Calculated properties

* Na3Hg6Sn4F23 (Cm): r2SCAN volume of the conventional unit cell 1305 Å³, number of formula units Z 2
* Ga2Te3 (Imm2): r2SCAN conventional cell volume (Z = 2) 322.8 Å³, volume per atom 32.28 Å³
* Ga4Cu6S9 (Cm): LDA cell volume V (Z = 2) 654.0 Å³, volume per atom 17.21 Å³
* MoWTe4 (P-6m2): rev-vdW-DF2 cell volume V 152.5 Å³, number of formula units Z 1